DFT results

## Ge6Si3C (R3m, No. 160), +2.4% equibiaxial strain in (0001), other strain components zero
DFT-r2SCAN results
density of states within about 0.2 eV of the Fermi level: 0.059 states/eV per atom
energy relative to the unstrained cell: 14.43 meV/atom
mean in-plane stress, positive in tension: 4.692 GPa

## Ba2Bi2OSe4 (P212121)
r2SCAN+rVV10 results
density: 6.41 g/cm³
energy above competing phases: 11 meV/atom
cohesive energy: 4.11 eV/atom

## ScRhF6 (R-3, No. 148), T/K = 300
DFT-r2SCAN results
lattice thermal conductivity (a): 7.2 W/(m K)
lattice thermal conductivity (b): 7.2 W/(m K)
lattice thermal conductivity (c): 11 W/(m K)

## Co2Al3 (P-3m1)
DFT (LDA) results
energy of formation: -0.5 eV per atom

## Ba4CaSb3O12 (Im-3m, No. 229)
DFT-r2SCAN results
least plasma energy over polarisations: 2.09 eV
ratio of the second-greatest to the greatest of the three principal plasma energies: 1
share of sunlight that a flat surface absorbs: 83 %
transmittance of daylight through a film 200 nm thick: 65 %
plasmonic quality −ε1/ε2 at 555 nm: 0.00
reflectance at 555 nm: 9 %

## Th2ScAl3 (P63/mmc)
DFT-r2SCAN results
unscreened plasma energy of free electrons: 2.64 eV
lowest plasmon: 13.89 eV
plasmonic quality −ε1/ε2 at 633 nm: 0.29
sunlight absorbed by an opaque piece: 32 %
daylight through a 10 nm film: 15 %
width of hyperbolic range: 0.00 eV

## RbLiCdTe2 (I-4m2)
r2SCAN+rVV10 results
energy above hull: 0.0 meV/atom
cohesive energy: 2.78 eV/atom
density: 4.81 g/cm³
formation energy with spin-orbit coupling: -1.018 eV/atom

## Fr2Li2HfTe4 (C222)
r2SCAN+rVV10 results
energy of formation: -1.2 eV per atom

## ordered GeTe0.25Se0.75 (R3m, No. 160)
HSE06 with spin–orbit coupling results
undoped Seebeck coefficient with scattering by density of states (300 K): -207 μV/K
undoped Seebeck coefficient with scattering by density of states (600 K): -104 μV/K
undoped Seebeck coefficient with scattering by density of states (900 K): -76 μV/K

## Zr3S5Te (P3m1, No. 156)
r2SCAN+D3(BJ) results
density of states within about 0.2 eV of the Fermi level: 0.199 states/eV per atom

## ordered BaSe0.75S0.25 (R-3m, No. 166), T/K = 600
r2SCAN+rVV10 results
frequency below which heat is carried in 100 nm grains (50%): 57 cm-1
frequency below which heat is carried in 100 nm grains (90%): 94 cm-1

## Sr3Ni2Zn4 (C2/m, No. 12)
DFT-r2SCAN results
states at the Fermi level per eV per atom of its element (Sr 4d): 0.61
states at the Fermi level per eV per atom of its element (Ni 3d): 0.48
states at the Fermi level per eV per atom of its element (Zn 3d): 0.008

## K3NpF6 (P21/c, No. 14)
DFT-r2SCAN results
site moments (Np): 3.42 μB

## Ag3Au3Sn2 (C2/m)
DFT-r2SCAN results
plasma frequency: 6.55 eV
rms Fermi velocity: 10.4 ×10⁵ m/s
resistivity times mean free path: 12.4 ×10⁻¹⁶ Ω m²
lowest plasma frequency: 6.37 eV
highest plasma frequency: 6.78 eV
resistivity times mean free path along best axis: 11.8 ×10⁻¹⁶ Ω m²

## Ta4Mo3Ir (Pmmm, No. 47)
DFT-r2SCAN results
elongation of the equilibrium shape: 1.01
flatness of the equilibrium shape: 1.04
mean surface energy of the equilibrium shape: 2.97 J/m²
formation energy of a 5 nm particle: 0.027 eV per atom
sphericity of the equilibrium shape: 0.94

## Mg7NiSi4O16 (P-1, No. 2)
r2SCAN+U results
bulk modulus: 135 GPa

## KRhTe2 (P-3m1, No. 164)
r2SCAN+D3(BJ)-ATM results
lowest optical phonon at the zone centre (negative if imaginary): 96.99 cm⁻¹

## Cs2Mg3SnP4 (Cm, No. 8)
DFT-HSE06 results
calculated least direct gap: 0.78 eV
calculated band gap with spin-orbit coupling: 0.78 eV

## CuFe2GaTe4 (I-42m, No. 121)
DFT-HSE06 results
calculated least direct gap: 1.83 eV
density: 5.47 g/cm³
energy above competing phases: -10 meV/atom

## RuFe3Cd4 (P4/mmm, No. 123)
PET-OMat-S (machine-learned potential) results
energy of formation: 0.4 eV per atom

## SnGe4O9 (C2, No. 5), neutral tin-on-germanium antisite defect (Sn_Ge) (site 1 of 3), supercell size: 28 atoms, reference: pure elements
DFT-HSE06 results
remark: doubtful: it includes the strain energy of another functional's geometry
defect formation energy: 0.5 eV

## RaPH (R3m, No. 160)
r2SCAN+rVV10 results
energy above hull: 0.0 meV/atom
cohesive energy: 3.34 eV/atom
density: 5.35 g/cm³
formation energy with spin-orbit coupling: -0.825 eV/atom

## Pt2Ag3Au4 (C2/m, No. 12)
DFT-r2SCAN results
states at the Fermi level per eV per atom of its element (Pt 5d): 0.35
states at the Fermi level per eV per atom of its element (Ag 4d): 0.048
states at the Fermi level per eV per atom of its element (Au 5d): 0.086

## La11Cu4Al9 (Cmmm, No. 65)
DFT-r2SCAN results
states at the Fermi level: 0.60 per eV per atom